Calculated properties

| formula | space group | functional | electronic heat capacity coefficient γ [mJ/(mol K²)] |
|---|---|---|---|
| tetragonal RhCaGeN | #129 | PBEsol+DMFT | 1.524 |
| orthorhombic NiCoPt2Ca2P4 | #21 | PBEsol+DMFT | 34.22 |
| monoclinic intermetallic Co3AgCu3 | #8 | PBEsol+DMFT | 66.157 |
| tetragonal intermetallic Mg2ZrTi | #99 | PBEsol+DMFT | 7.016 |